{"compound": "Mg2ZrS2O2", "space_group": "Cm", "method": "r2SCAN meta-GGA", "hole mass (harmonic mean over directions) [m_e]": 0.711, "highest zone-centre vibration of the computed cell [cm⁻¹]": 592.8, "energy of mixing from Mg2ZrO4 and Mg2ZrS4 in the C2/m structure [meV/atom]": 86.91}